Simulation summary

r2SCAN+SOC run on TlC3H2S (P-1), holes finished: thermoelectric power at 600 K and a carrier density of 1e+18 cm⁻³ = 713 uV/K, thermoelectric power at 600 K and a carrier density of 1e+19 cm⁻³ = 515 uV/K, thermoelectric power at 600 K and a carrier density of 1e+20 cm⁻³ = 317 uV/K, thermoelectric power at 600 K and a carrier density of 1e+21 cm⁻³ = 124 uV/K